Computed values

Formula; Symmetry; Theory; Result
LaZn2; Imma; r2SCAN; bulk modulus 51 GPa
BeZnSn2As4; I-4; r2SCAN; static dielectric constant 14.4